{"compound": "tetragonal Al4Ta", "space_group": "I4/m, #87", "method": "r²SCAN", "plasma frequency [eV]": 4.25, "rms Fermi velocity [×10⁵ m/s]": 4.55, "resistivity times mean free path [×10⁻¹⁶ Ω m²]": 13.2, "lowest plasma frequency [eV]": 3.34, "highest plasma frequency [eV]": 4.63, "resistivity times mean free path along best axis [×10⁻¹⁶ Ω m²]": 11.2}